First-principles data

Task: estimate the r2SCAN+rVV10 result for a hexagonal AlTi4N3 (0001)/cubic Ba2MgWO6 (111) junction (remark: this method failed a lab check: work of separation).
Answer: work of separation per unit area 1.49 J/m2